Calculations on Na6ZnS4 (P6_3mc, hexagonal) with r²SCAN yield a max. thickness-shear k² of 4.9 %, a largest effective e31 of a substrate-clamped film of 0.33 C/m2 and an energy-harvesting figure of merit FOM_max of 1.4 GPa.

With r²SCAN, we obtain for Rb2Ca2Si3O9 (Pc, monoclinic) a max. thickness-shear k² of 4.0 %, a largest effective e31 of a substrate-clamped film of 0.40 C/m2 and an energy-harvesting figure of merit FOM_max of 2.6 GPa.

Calculations on niobium iron antimonide half-Heusler with r²SCAN yield a max. thickness-shear k² of 14.4 %, a largest effective e31 of a substrate-clamped film of 2.81 C/m2 and an energy-harvesting figure of merit FOM_max of 20.3 GPa.

Calculations on Sr4O(SeO3)Se2 (Pm) with r²SCAN yield a max. thickness-shear k² of 11.5 %, a largest effective e31 of a substrate-clamped film of 1.18 C/m2 and an energy-harvesting figure of merit FOM_max of 12.4 GPa.

With r²SCAN+rVV10 and r²SCAN, we obtain for ZnInGaTe4 (I-4, tetragonal) a max. thickness-shear k² of 0.5 %, a largest effective e31 of a substrate-clamped film of 0.11 C/m2 and an energy-harvesting figure of merit FOM_max of 0.13 GPa.

Calculations on chalcopyrite BeSnN2 with r²SCAN yield a max. thickness-shear k² of 0.4 %, a largest effective e31 of a substrate-clamped film of 0.41 C/m2 and an energy-harvesting figure of merit FOM_max of 1.6 GPa.